DFT results

Compound  Space group  measured  Method  Result
Tl2Ag5O6  P-31m  -  DFT-r2SCAN  formation energy from the elements -0.38 eV per atom
RbMnCl$_4$  R-3  -  r2SCAN+U+rVV10  crystallographic density D$_x$ 2.89 g/cm3; formation energy with respect to competing phases 41 meV/atom
Fe$_3$Br$_2$Cl$_6$  P1  -  DFT-r2SCAN  volume per atom 25.4 Å³/atom
zinc-blende AlP  F-43m  smallest direct gap 3.62 eV (zincblende, 300 K, excitonic gap, photoluminescence)  HSE06@PBE  theoretical minimum direct band gap 4.150 eV